Compound  Symmetry  Case  Functional  Remark  Work function Φ [eV]  experiment
Ag$_3$BiSe$_4$ (silver bismuth selenide)  C2/m  (42-1)-oriented surface  r²SCAN  -  5.0  -
Pd3Se  I-4  (100) surface, 12.6 Å film  r²SCAN  doubtful: the cells may differ in a second way, such as a distortion that only some of them made, so their differences needn't come from the stated change  5.1  -
Zr3AuIn2  P4/mmm  (001) surface, ending in Zr over Au  r²SCAN  -  4.1  -
Mn3AlC  Pm-3m  (111) surface, ending in half a plane of C over Mn3Al  r²SCAN  -  4.7  -
Ta-Rh compound TaRh$_3$  -  thin (111)-oriented layer, about 11 Å thick, with Co for the outermost Rh  HSE06  -  4.5  -
Ti$_4$CrGe$_3$ (titanium chromium germanide)  I4/mcm  (101)-oriented surface, 4.4 Å film  r²SCAN  -  4.0  -
Ta-Pt compound TaPt$_2$  Pnma  (013)-oriented surface  r²SCAN  -  5.1  -
AsNTi$_3$(131) surface  Cmcm  -  r²SCAN  -  3.8  -
Y-Zn compound YZn$_3$  -  thin (001)-oriented layer, about 10 Å thick, with Hg for the outermost Zn  HSE06  -  3.6  -
C54-Si$_2$Ti(131) surface  -  -  r²SCAN  -  4.1  Si2Ti (Fddd): work function 4 eV (approximate mid-value of reported values)
Sc$_2$WC$_2$ (scandium tungsten carbide)  C2/c  (131)-oriented surface  r²SCAN  -  3.5  -
Mn$_2$CoAl$_2$B$_2$ (manganese cobalt aluminum boride)  Cmmm  (101)-oriented surface  r²SCAN  -  4.8  -
NiAs-type IrSn  P63/mmc  (21-30) surface  r²SCAN  -  4.6  -
Ca-Y-Bi compound CaY$_4$Bi$_5$  Immm  (001)-oriented surface, top layer Y, then Bi  r²SCAN+rVV10  -  4.0  -
Ca-Pt-Al compound Ca$_2$Pt$_2$Al  C2/c  (001)-oriented surface, top layer half a plane of Al, then Ca  r²SCAN  -  3.1  -
HfZr5N5  C2/m  (201) surface  r²SCAN  -  2.6  -